With r2SCAN, we obtain for trigonal SrAlGeH (space group #156) a cell volume (4 atoms) of 77.68 Å³.